Simulation summary

When manganese substituting for indium in AgAsIn₂S₂ (No. 119) is calculated with r2SCAN+rVV10 with HSE06 band edges, the zero phonon line (hole capture at charge -1) is 0.53 eV, the relaxation energy (hole capture at charge -1) is 0.10 eV, the emission peak if radiative (hole capture at charge -1) is 0.44 eV and the emission width at 300 K (hole capture at charge -1) is 0.17 eV. When a (101̄1) slab of ilmenite magnesium titanium trioxide (16.7 Å thick) is calculated with TASK, the surface ionization energy is 6.31 eV. When AlB₈Mg₂Ta (No. 191) is calculated with r²SCAN, the elastic constant (C11) is 596 GPa, the elastic constant (C12) is 61.3 GPa, the elastic constant (C13) is 19.6 GPa, the elastic constant (C33) is 395 GPa and the elastic constant (C44) is 79.4 GPa. We ran r2SCAN + spin-orbit coupling on PSSe₃Y (No. 2) and found that its undoped Seebeck coefficient (900 K) is -291 μV/K. When K2Cr2O7 (C2/c) is calculated with HSE, the computed widest gap near the Fermi level is 4.398 eV and the computed gap between filled and empty levels is 4.398 eV. When NdNiSb2 (P4/nmm) is calculated with r²SCAN, the nearest neighbours (Ni–Sb) is 2.53 Å, the nearest neighbours (Sb–Sb) is 3.10 Å and the nearest neighbours (Nd–Ni) is 3.23 Å. We ran r²SCAN on CdCl₆CsY (No. 149) and found that its elastic constant C33 is 14.42 GPa, its elastic constant C44 is 6.32 GPa, its Poisson's ratio (Hill average) is 0.340, its longitudinal speed of sound in a polycrystal is 2.809 km/s, its transverse speed of sound in a polycrystal is 1.385 km/s and its elastic Debye temperature is 141.1 K. When O₆PoRa₂Sr (No. 148) is calculated with r²SCAN, the field gradient Vzz (Ra) is 5.44 ×10²¹ V/m², the field gradient's asymmetry (Ra) is 0.00, the field gradient Vzz (Sr) is 1.15 ×10²¹ V/m², the field gradient's asymmetry (Sr) is 0.00, the quadrupole coupling size (Sr) is 8.48 MHz and the highest NQR line (Sr) is 1.41 MHz. We ran r2SCAN with HSE06 band edges on C on O's site in Ba3P6O6N8 (P-3) (remark: further charges may be stable) and found that its emission width at 300 K (electron capture at charge 0) is 0.65 eV. When MgO₁₁Ti₅ (No. 62) is calculated with HSE, the computed band gap is 4.22 eV. When tin(II) tetraborate (No. 31) is calculated with r²SCAN, the electrons per atom (filled shells, O 2p) is 4.9 and the band centre from the valence band top (filled shells, O 2p) is -5.00 eV. We ran r²SCAN on K3ScCl6 (R-3) (+0.8% uniaxial strain along [0001]) (remark: without LO-TO splitting) and found that its highest zone-center phonon frequency is 286 cm-1. When C9H13ClCuN2O3 (P21) is calculated with r2SCAN+rVV10, the electron mass (along [10−1]) is 2.9 m_e. We ran r2SCAN+rVV10 on TlRe3Se4Cl2 (P-1) and found that its band centre from the valence band top (filled shells, Se 4p) is -2.84 eV, its electrons per atom (filled shells, Cl 3p) is 5.4 and its band centre from the valence band top (filled shells, Cl 3p) is -3.09 eV. When Co₅Ti₆W (No. 65) is calculated with r²SCAN, the sizes of spin moments (with spin-orbit coupling, Ti) is 0.34 μB, the sizes of spin moments (with spin-orbit coupling, Co) is 1.30 μB and the net spin moment (with spin-orbit coupling) is 2.87 μB per formula unit. We ran r²SCAN on Au₄MgSn₃Sr₂ (No. 115) and found that its colour CIELAB (L*) is 80, its colour CIELAB (a*) is -2, its colour CIELAB (b*) is 5 and its colour CIELAB (C*) is 5.